DFT results

La2IrPt3Ga4 (space group P-4m2), neutral Ga interstitial, 30-atom cell, from the pure elements
functional: HSE06
remark: doubtful: it includes the strain energy of another functional's geometry
ΔE_f: 1.57 eV

niobium trisulfide (space group P21/c, No. 14)
functional: HSE06
calculated E_g^dir: 1.40 eV
calculated band gap with SOC: 1.10 eV
measured: NbS3 (type II, P21/m): band gap = 0.38 eV (Peierls (CDW) gap 2Δ, below the Peierls transition, resistivity)